{"formula": "HfZr2MoN4", "sg": "Pmmm", "xc": "GGA-PBEsol", "volume of the unit cell [Å³]": 89.75, "number of formula units Z": 1}
{"formula": "ZrFe₅Si₃", "sg": "P4/mmm, No. 123", "xc": "r²SCAN", "unit cell volume (Z = 1) [Å³]": 117.1}
{"formula": "CdHgZn₂Te₂Se₂", "sg": "Cm, No. 8", "xc": "r²SCAN", "unit-cell volume [Å³]": 460.8, "number of formula units Z": 2, "volume per atom [Å³]": 28.80}
{"formula": "SnAsTe", "sg": "P3̄m1, No. 164", "xc": "r²SCAN+rVV10", "unit cell volume [Å³]": 162.2, "number of formula units Z": 2, "volume per atom [Å³]": 27.04}
{"formula": "potassium germanium bromide", "sg": "Pnma, No. 62", "xc": "HSE", "volume of the conventional unit cell (Z = 4) [Å³]": 640.2}
{"formula": "BaAgCuSe2", "sg": "Cmme", "xc": "GGA-PBEsol", "volume of the conventional unit cell (20 atoms) [Å³]": 464.2}
{"formula": "ScTc₂O₈Cl", "sg": "P3̄m1, No. 164", "xc": "r²SCAN", "cell volume (Z = 1) [Å³]": 192.1, "volume per atom [Å³]": 16.01}
{"formula": "CuAsTe2", "sg": "Pnma", "xc": "r²SCAN+rVV10", "unit cell volume (16 atoms) [Å³]": 425.6, "volume per atom [Å³]": 26.60}
{"formula": "Sn₅GeSi₃C", "sg": "Cm, No. 8", "xc": "GGA-PBEsol", "unit-cell volume [Å³]": 492.4, "number of formula units Z": 2}
{"formula": "LiVOsPb", "sg": "F4̄3m, No. 216", "xc": "r²SCAN", "volume of the conventional unit cell (16 atoms) [Å³]": 248.2, "volume per atom [Å³]": 15.51}
{"formula": "HfPb₃O₈", "sg": "Immm, No. 71", "xc": "PBEsol0", "cell volume [Å³]": 316.3, "number of formula units Z": 2, "volume per atom [Å³]": 13.18}
{"formula": "SmLa₂O₄Cl", "sg": "P4/mmm, No. 123", "xc": "HSE", "cell volume [Å³]": 151.0, "number of atoms in the cell": 8}